{"compound": "Ni3Sn-type Ti₃In", "method": "r²SCAN", "avg. imaginary dielectric constant from band-to-band transitions (800–2500 nm)": 46.6, "volume-normalized absorption cross-section of a small spherical particle in water, averaged over λ = 700–1350 nm [μm² per μm³]": 5.7, "volume-normalized absorption cross-section of a small spherical particle in water, averaged over λ = 400–700 nm [μm² per μm³]": 14.9}